Calculated properties

In₂Mn₂Ba [I4/mmm, #139] / vdW-DF-cx / unit cell volume (10 atoms): 250.2 Å³
Pd₃Gd [Pm3̄m, #221] / r²SCANh / unit cell volume (Z = 1): 69.44 Å³ / volume per atom: 17.36 Å³
Ga₆SbAs₅ [P3m1, #156] / MACE-MPA-0+D3(BJ) (machine-learned potential) / unit cell volume: 286.0 Å³ / number of formula units Z: 1
hexalithium uranate (Li₆UO₆) [R3̄m, #166] / DFT-PBEsol / unit cell volume (hexagonal axes, 39 atoms): 444.5 Å³
Cd₂SeTe [R3m, #160] / DFT-PBE / unit cell volume (hexagonal axes): 395.6 Å³ / number of formula units Z: 3
Li5CdCu4 [Cmmm] / DFT-PBEsol / unit cell volume: 278.7 Å³ / number of formula units Z: 2
Ba2Sr [Cmmm] / DFT-r2SCAN / unit cell volume: 741.0 Å³ / number of formula units Z: 4
Au₂SeCl₂ [P1̄, #2] / r²SCAN+D3(BJ) / unit cell volume (10 atoms): 233.5 Å³
Fe3Sn [Pmmn] / DFT-r2SCAN / unit cell volume: 113.3 Å³ / number of formula units Z: 2
Al₃N₂As [Imm2, #44] / MACE-MPA-0 (machine-learned potential) / unit cell volume (Z = 2): 163.8 Å³
MoW₃Se₆Te₂ [P6̄m2, #187] / rev-vdW-DF2 / unit cell volume: 260.5 Å³ / number of formula units Z: 1
Hf₃SeS₅ [P31m, #157] / PBE+D3(BJ) / unit cell volume: 199.4 Å³ / number of formula units Z: 1
Y₅La₃O₁₂ [Pm, #6] / DFT-r2SCAN / unit cell volume: 278.8 Å³ / number of atoms in the cell: 20
CoNaF₃ [Pnma, #62] / r²SCAN+U / unit cell volume (Z = 4): 234.2 Å³
Ag2RhSiSe5 [P-1] / r²SCAN+rVV10 / unit cell volume: 797.0 Å³ / number of atoms in the cell: 36 / volume per atom: 22.14 Å³
Al₄Pd₅Ta [P4/mmm, #123] / DFT-r2SCAN / unit cell volume: 145.6 Å³ / number of formula units Z: 1
ZnPdPt₂Mg₄ [R3̄m, #166] / DFT-PBEsol / unit cell volume (hexagonal axes, 24 atoms): 377.2 Å³
NbBaO₃ [R3̄m, #166] / SevenNet-l3i5 (machine-learned potential) / unit cell volume (hexagonal axes): 215.1 Å³ / number of formula units Z: 3
Hg2Cd [Pnnm] / DFT-r2SCAN / unit cell volume (6 atoms): 145.4 Å³ / volume per atom: 24.24 Å³
Al3GaSnAs2Se [Cm] / DFT-PBEsol / unit cell volume: 395.2 Å³ / number of atoms in the cell: 16
TiTaCu [P4/nmm] / DFT-HSE06 / unit cell volume (Z = 2): 93.71 Å³
MoCaBa₃O₇ [P2₁, #4] / DFT-r2SCAN / unit cell volume (24 atoms): 402.5 Å³
AgYF₄ [R3̄m, #166] / DFT-PBE / unit cell volume (hexagonal axes): 274.5 Å³ / number of atoms in the cell: 18
GaCu₂DySr₂O₇ [Ima2, #46] / r²SCAN+U / unit cell volume: 672.4 Å³ / number of atoms in the cell: 52
RuCoAl2 [P4/mmm] / DFT-PBE / unit cell volume (Z = 1): 50.60 Å³
Hf4MoGa [P4/mcc] / DFT-r2SCAN / unit cell volume (Z = 2): 239.3 Å³
NiRh₂Zr [P4/mmm, #123] / GAM / unit cell volume: 60.10 Å³ / number of atoms in the cell: 4
Pt₂TiSe₆ [R3̄, #148] / r²SCAN+D3(BJ) / unit cell volume (hexagonal axes, 27 atoms): 595.1 Å³
Heusler LiPd2Ge [Fm-3m] / DFT (LDA) / unit cell volume (16 atoms): 209.0 Å³ / volume per atom: 13.06 Å³
Ho₄Ba₃O₉ [R32, #155] / r²SCAN+rVV10 / unit cell volume (hexagonal axes, 48 atoms): 795.8 Å³ / volume per atom: 16.58 Å³
TaAg₂LiSe₄ [Ima2, #46] / DFT-r2SCAN / unit cell volume (32 atoms): 869.0 Å³
La3Ga3Al2SnO14 [P321] / DFT-r2SCAN / unit cell volume: 302.2 Å³ / number of formula units Z: 1